Computed values

Sr₄Zr₃O₁₀ in No. 139 by PET-MAD-S 1.6 (machine-learned potential) => cell volume V 500.9 Å³, number of atoms in the cell 34
TaTiMo2P4 in Pmm2 by r2SCAN => cell volume V 119.5 Å³, number of formula units Z 1, volume per atom 14.94 Å³
Ta4W3C4 in I4/mmm by PBE => cell volume V (22 atoms) 278.7 Å³
KNaLi2Be4P4 in C2/m by PBEsol => cell volume V 383.6 Å³, number of formula units Z 2, volume per atom 15.98 Å³
rutile SnO₂ by MACE-MPA-0+D3(BJ) (machine-learned potential) => cell volume V (Z = 2) 73.98 Å³
Si₃₁C₃₃ in No. 215 by HSE06 => cell volume V 648.3 Å³, number of atoms in the cell 64
Sr3Al4O9 in P-1 by r2SCAN => cell volume V (32 atoms) 459.5 Å³
TiWO₅ in No. 31 by PET-OMAD-S (machine-learned potential) => cell volume V 183.1 Å³, number of atoms in the cell 14, volume per atom 13.08 Å³
K₃U₄O₁₂ in No. 129 by r²SCAN+U => cell volume V (38 atoms) 622.8 Å³, volume per atom 16.39 Å³
CdSe₂O₅ in No. 15 by PET-MAD-S 1.6 (machine-learned potential) => cell volume V 486.8 Å³, number of atoms in the cell 32, volume per atom 15.21 Å³
hexagonal CdSe by PBEsol => cell volume V 113.0 Å³, number of atoms in the cell 4
HgZn₅ in No. 189 by PET-OMat-S (machine-learned potential) => cell volume V (6 atoms) 101.2 Å³, volume per atom 16.87 Å³
CsRbPtCl₆ in No. 216 by PBE => cell volume V 1126 Å³, number of formula units Z 4
LuIn₂ in No. 191 by r²SCAN+SOC => cell volume V 71.97 Å³, number of atoms in the cell 3
Mg₂TaN₃ in No. 70 by r2SCAN => cell volume V (Z = 16) 996.5 Å³
Tb₄PtGa₁₂ in No. 229 by r2SCAN => cell volume V (Z = 2) 629.3 Å³
NiRhPt₄Al₆ in No. 139 by PBEsol => cell volume V (24 atoms) 331.9 Å³
Co₁₀MoWSi₈ in No. 139 by MACE-MPA-0 (machine-learned potential) => cell volume V 436.9 Å³, number of atoms in the cell 40, volume per atom 10.92 Å³
HfIr₂Zn in No. 225 by r2SCAN => cell volume V 246.4 Å³, number of atoms in the cell 16
TaNbC₂ in No. 51 by SevenNet-l3i5 (machine-learned potential) => cell volume V 90.77 Å³, number of atoms in the cell 8, volume per atom 11.35 Å³
Pb3Sn2SeSTe3 in C2 by MACE-MPA-0 (machine-learned potential) => cell volume V (Z = 4) 1274 Å³
Zr₆Cu₃P₈ in No. 187 by r2SCAN => cell volume V (17 atoms) 300.6 Å³, volume per atom 17.68 Å³
ScInAl2O6 in Cm by PBEsol => cell volume V 230.8 Å³, number of atoms in the cell 20
Mn(N2H4)(SO4) in Pccn by r2SCAN => cell volume V (Z = 4) 455.0 Å³